Compound  Space group  Method  Result
KFePdF6  P312  r²SCAN+U  electron density of states mass 14 m_e; effective density of conduction states at 300 K 1.3e+21 per cm³; distance to the next conduction band of its spin 0.03 eV; distance to the conduction bottom of the other spin 0.27 eV; hole mass 17 m_e; hole density of states mass 13 m_e
Sr5CaSb4  C2/m  r²SCAN+rVV10  electron density of states mass 0.89 m_e; effective density of conduction states at 300 K 2.1e+19 per cm³; distance to the next conduction band 0.39 eV; hole mass 0.31 m_e; hole density of states mass 1.2 m_e; effective density of valence states at 300 K 3.4e+19 per cm³
spinel tricobalt tetraselenide  Fd-3m  r2SCAN meta-GGA  electron density of states mass 4.5 m_e; effective density of conduction states at 300 K 2.4e+20 per cm³; distance to the next conduction band of its spin 0.00 eV; hole mass 0.91 m_e; hole density of states mass 7.5 m_e; effective density of valence states at 300 K 5.1e+20 per cm³
alumina  Pbca  r2SCAN meta-GGA  electron density of states mass 0.40 m_e; effective density of conduction states at 300 K 6.2e+18 per cm³; distance to the next conduction band 0.86 eV; hole mass 2.7 m_e; hole density of states mass 3.3 m_e; effective density of valence states at 300 K 1.5e+20 per cm³
Ca3Ta2O8  I4_1/a  r2SCAN meta-GGA  electron density of states mass 9.6 m_e; effective density of conduction states at 300 K 7.4e+20 per cm³; distance to the next conduction band 0.00 eV; hole mass 14 m_e; hole density of states mass 11 m_e; effective density of valence states at 300 K 9.1e+20 per cm³
Fr2ScF5  P4/mmm  r2SCAN meta-GGA  electron density of states mass 0.55 m_e; effective density of conduction states at 300 K 1e+19 per cm³; distance to the next conduction band 0.36 eV; hole mass 6.7 m_e; hole density of states mass 5.1 m_e; effective density of valence states at 300 K 2.9e+20 per cm³
GdAtCl2  C2/m  r²SCAN+rVV10  electron density of states mass 47 m_e; effective density of conduction states at 300 K 8.1e+21 per cm³; distance to the next conduction band of its spin 0.02 eV; hole mass 5.8 m_e; hole mass within layers 12 m_e; hole density of states mass 7.7 m_e
MgCoF6  R-3  r²SCAN+U  electron density of states mass 26 m_e; effective density of conduction states at 300 K 3.4e+21 per cm³; distance to the next conduction band of its spin 0.41 eV; hole mass 11 m_e; hole density of states mass 14 m_e; effective density of valence states at 300 K 1.3e+21 per cm³
SrPdF4  I4/mcm  r2SCAN meta-GGA  electron density of states mass 3.7 m_e; effective density of conduction states at 300 K 1.8e+20 per cm³; distance to the next conduction band 0.26 eV; hole mass 13 m_e; hole density of states mass 14 m_e; effective density of valence states at 300 K 1.4e+21 per cm³
C3H9AsN6O4  P-1  r²SCAN+rVV10  electron density of states mass 1.2 m_e; effective density of conduction states at 300 K 3.2e+19 per cm³; distance to the next conduction band 0.05 eV; hole mass 11 m_e; hole density of states mass 10 m_e; effective density of valence states at 300 K 8.4e+20 per cm³
C13H10Br2N2O  C2/c  r²SCAN+rVV10  electron density of states mass 2.2 m_e; effective density of conduction states at 300 K 8.1e+19 per cm³; distance to the next conduction band 0.15 eV; hole mass 8.1 m_e; hole density of states mass 12 m_e; effective density of valence states at 300 K 1e+21 per cm³
C14H13NO5  P-1  r²SCAN+rVV10  electron density of states mass 9.3 m_e; effective density of conduction states at 300 K 7.2e+20 per cm³; distance to the next conduction band 0.05 eV; hole mass 11 m_e; hole density of states mass 9.1 m_e; effective density of valence states at 300 K 6.9e+20 per cm³
NaCm(CO3)2  Pmc2_1  r2SCAN meta-GGA  electron density of states mass 26 m_e; effective density of conduction states at 300 K 3.3e+21 per cm³; distance to the next conduction band of its spin 0.00 eV; hole mass 9.0 m_e; hole density of states mass 12 m_e; effective density of valence states at 300 K 1.1e+21 per cm³
Ca2ZnAs2  Ibam  r2SCAN meta-GGA  electron density of states mass 0.53 m_e; effective density of conduction states at 300 K 9.7e+18 per cm³; distance to the next conduction band 0.38 eV; hole mass 0.51 m_e; hole density of states mass 0.59 m_e; effective density of valence states at 300 K 1.1e+19 per cm³
K8O3Br2  C2/m  r²SCAN+rVV10  electron density of states mass 0.47 m_e; effective density of conduction states at 300 K 8e+18 per cm³; distance to the next conduction band 1.49 eV; hole mass 17 m_e; hole density of states mass 17 m_e; effective density of valence states at 300 K 1.7e+21 per cm³
MgCd(AsO4)F  C2/c  r2SCAN meta-GGA  electron density of states mass 0.36 m_e; effective density of conduction states at 300 K 5.5e+18 per cm³; distance to the next conduction band 2.72 eV; hole mass 6.8 m_e; hole density of states mass 8.3 m_e; effective density of valence states at 300 K 6e+20 per cm³
C7H8BrNO2  P2_1/c  r²SCAN+rVV10  electron density of states mass 3.1 m_e; effective density of conduction states at 300 K 1.4e+20 per cm³; distance to the next conduction band 0.00 eV; hole mass 5.3 m_e; hole density of states mass 8.5 m_e; effective density of valence states at 300 K 6.2e+20 per cm³
LiVCl3  C2/m  r²SCAN+U  electron density of states mass 11 m_e; effective density of conduction states at 300 K 9.7e+20 per cm³; distance to the next conduction band of its spin 0.10 eV; hole mass 18 m_e; hole density of states mass 20 m_e; effective density of valence states at 300 K 2.2e+21 per cm³
RbCuNpSe3  Cmcm  r²SCAN+rVV10  electron density of states mass 5.4 m_e; effective density of conduction states at 300 K 3.2e+20 per cm³; distance to the next conduction band of its spin 0.01 eV; hole mass 2.9 m_e; hole density of states mass 4.5 m_e; effective density of valence states at 300 K 2.4e+20 per cm³
K3CdMn2F9  P-3m1  r²SCAN+U  electron density of states mass 0.55 m_e; effective density of conduction states at 300 K 1e+19 per cm³; distance to the next conduction band of its spin 2.42 eV; hole mass 23 m_e; hole density of states mass 31 m_e; effective density of valence states at 300 K 4.2e+21 per cm³
(NH4)2S2O8  P2_1/c  r²SCAN+rVV10  electron density of states mass 24 m_e; effective density of conduction states at 300 K 3e+21 per cm³; distance to the next conduction band 0.00 eV; hole mass 36 m_e; hole density of states mass 24 m_e; effective density of valence states at 300 K 2.9e+21 per cm³
trigonal potassium hexafluorogermanate  -  r2SCAN meta-GGA  electron density of states mass 0.66 m_e; effective density of conduction states at 300 K 1.4e+19 per cm³; distance to the next conduction band 3.90 eV; hole mass 14 m_e; hole density of states mass 31 m_e; effective density of valence states at 300 K 4.4e+21 per cm³
K3AcSb2O6  P-3m1  r2SCAN meta-GGA  electron density of states mass 1.4 m_e; effective density of conduction states at 300 K 4e+19 per cm³; distance to the next conduction band 1.03 eV; hole mass 2.0 m_e; hole density of states mass 5.5 m_e; effective density of valence states at 300 K 3.2e+20 per cm³
silver aluminate  I-42d  r2SCAN meta-GGA  electron density of states mass 0.37 m_e; effective density of conduction states at 300 K 5.7e+18 per cm³; distance to the next conduction band 4.67 eV; hole mass 3.2 m_e; hole density of states mass 12 m_e; effective density of valence states at 300 K 1.1e+21 per cm³